Simulation summary

| Formula | Symmetry | Method | Result |
|---|---|---|---|
| ZrNi$_{4}$Zn | #216 | DFT-r2SCAN | shortest Ni–Ni distance 2.36 angstrom; first-neighbor distance r(Ni–Zn) 2.78 angstrom; first-neighbor distance r(Zr–Ni) 2.78 angstrom |
| AgIn$_{3}$P$_{2}$Te$_{2}$ | #115 | r²SCAN+rVV10 | first-neighbor distance r(In–P) 2.57 angstrom; first-neighbor distance r(Ag–Te) 2.75 angstrom |
| Y$_{6}$SbAs$_{2}$Te$_{3}$ | #12 | r²SCAN+rVV10 | first-neighbor distance r(Y–As) 2.84 angstrom; first-neighbor distance r(Y–Sb) 3.00 angstrom; first-neighbor distance r(Y–Te) 3.06 angstrom |
| BiCdInCl6 | P-31c | r²SCAN+rVV10 | first-neighbor distance r(Cd–Cl) 2.64 angstrom; first-neighbor distance r(Bi–Cl) 2.72 angstrom; first-neighbor distance r(In–Cl) 3.12 angstrom |
| YZrZn$_{3}$ | #63 | DFT-r2SCAN | shortest Zn–Zn distance 2.49 angstrom; first-neighbor distance r(Zr–Zn) 2.86 angstrom; first-neighbor distance r(Y–Zn) 3.03 angstrom |
| La$_{2}$MnO$_{2}$Se$_{2}$ | #115 | DFT-r2SCAN | first-neighbor distance r(La–O) 2.37 angstrom; first-neighbor distance r(Mn–Se) 2.54 angstrom |
| Ir2S3 | Pbcn | DFT-r2SCAN | first-neighbor distance r(Ir–S) 2.31 angstrom |
| HgSc2Se4 | No. 227 | r²SCAN+rVV10 | first-neighbor distance r(Hg–Se) 2.64 angstrom; first-neighbor distance r(Sc–Se) 2.70 angstrom |
| MnCuZn2 | Fm-3m | DFT-r2SCAN | first-neighbor distance r(Cu–Zn) 2.58 angstrom; first-neighbor distance r(Mn–Zn) 2.58 angstrom |
| LiCuRu2O6 | No. 8 | DFT-r2SCAN | first-neighbor distance r(Ru–O) 1.88 angstrom; first-neighbor distance r(Cu–O) 1.89 angstrom; first-neighbor distance r(Li–O) 2.02 angstrom |
| KCuThSeS$_{2}$ | #63 | r²SCAN+rVV10 | first-neighbor distance r(Cu–S) 2.31 angstrom; first-neighbor distance r(Cu–Se) 2.52 angstrom; first-neighbor distance r(Th–S) 2.78 angstrom; first-neighbor distance r(K–Se) 3.25 angstrom |
| La8RhPt2 | C2/m | DFT-r2SCAN | first-neighbor distance r(La–Rh) 2.79 angstrom; first-neighbor distance r(La–Pt) 3.00 angstrom |
| Sr$_{3}$Ca$_{4}$Bi$_{4}$ | #71 | r²SCAN+rVV10 | first-neighbor distance r(Ca–Bi) 3.10 angstrom; first-neighbor distance r(Sr–Bi) 3.58 angstrom; shortest Sr–Sr distance 3.60 angstrom |
| CePuO4 | R-3m | DFT-r2SCAN | first-neighbor distance r(Pu–O) 2.33 angstrom; first-neighbor distance r(Ce–O) 2.35 angstrom |
| Fe2IrB | Cmcm | DFT-r2SCAN | first-neighbor distance r(Fe–B) 2.12 angstrom; first-neighbor distance r(Ir–B) 2.17 angstrom |
| Cu$_{5}$PSe$_{4}$Cl$_{2}$ | #38 | DFT-r2SCAN | first-neighbor distance r(P–Se) 2.23 angstrom; first-neighbor distance r(Cu–Se) 2.38 angstrom; first-neighbor distance r(Cu–Cl) 2.39 angstrom |
| PuMnRuSi$_{2}$ | #119 | DFT-r2SCAN | first-neighbor distance r(Mn–Si) 2.42 angstrom; first-neighbor distance r(Ru–Si) 2.42 angstrom; first-neighbor distance r(Pu–Si) 3.07 angstrom |
| BaPt$_{2}$SnAs | #11 | DFT-r2SCAN | first-neighbor distance r(Pt–As) 2.56 angstrom; first-neighbor distance r(Pt–Sn) 2.69 angstrom; first-neighbor distance r(Ba–Pt) 3.28 angstrom |
| BiClF$_{8}$ | #2 | r²SCAN+rVV10 | first-neighbor distance r(Cl–F) 1.59 angstrom; first-neighbor distance r(Bi–F) 1.98 angstrom |
| LaNiSn$_{3}$ | #107 | DFT-r2SCAN | first-neighbor distance r(Ni–Sn) 2.48 angstrom; first-neighbor distance r(La–Ni) 3.38 angstrom |
| BaGd2ZnO5 | Pnma | DFT-r2SCAN | first-neighbor distance r(Zn–O) 1.97 angstrom; first-neighbor distance r(Gd–O) 2.33 angstrom; first-neighbor distance r(Ba–O) 2.70 angstrom |
| GdHAt2 | P63/mmc | r²SCAN+rVV10 | first-neighbor distance r(Gd–H) 2.36 angstrom; first-neighbor distance r(Gd–At) 3.24 angstrom |
| Pt$_{4}$Ag | #139 | DFT-r2SCAN | shortest Ag–Ag distance 2.77 angstrom; shortest Pt–Pt distance 2.77 angstrom |
| Sr$_{3}$PtIn | #12 | DFT-r2SCAN | first-neighbor distance r(Sr–Pt) 2.98 angstrom; shortest In–In distance 3.25 angstrom |
| Co$_{5}$Ni$_{4}$Pt$_{4}$ | #87 | DFT-r2SCAN | shortest Ni–Ni distance 2.45 angstrom; shortest Co–Co distance 2.46 angstrom; first-neighbor distance r(Ni–Pt) 2.53 angstrom |
| RbPtP | #187 | r²SCAN+rVV10 | first-neighbor distance r(Pt–P) 2.29 angstrom; first-neighbor distance r(Rb–Pt) 3.59 angstrom |
| Tl$_{2}$LaTbSe$_{4}$ | #10 | r²SCAN+rVV10 | first-neighbor distance r(Tb–Se) 2.89 angstrom; first-neighbor distance r(La–Se) 2.99 angstrom; first-neighbor distance r(Tl–Se) 3.27 angstrom |
| Pt$_{2}$Cm$_{5}$O$_{12}$ | #12 | DFT-r2SCAN | first-neighbor distance r(Pt–O) 2.00 angstrom; Cm–O nearest-neighbor distance 2.32 angstrom |
| K$_{2}$Pu$_{3}$O$_{6}$ | #12 | r²SCAN+U | first-neighbor distance r(Pu–O) 2.22 angstrom; first-neighbor distance r(K–O) 2.84 angstrom |
| La$_{4}$CuN$_{2}$ | #63 | DFT-r2SCAN | first-neighbor distance r(La–N) 2.49 angstrom; first-neighbor distance r(La–Cu) 2.88 angstrom |
| ScCu$_{2}$Zn$_{2}$ | #11 | DFT-r2SCAN | first-neighbor distance r(Cu–Zn) 2.35 angstrom; first-neighbor distance r(Sc–Cu) 2.67 angstrom |
| Ca$_{3}$Mg$_{2}$Al | #123 | DFT-r2SCAN | first-neighbor distance r(Ca–Al) 3.25 angstrom; first-neighbor distance r(Ca–Mg) 3.42 angstrom |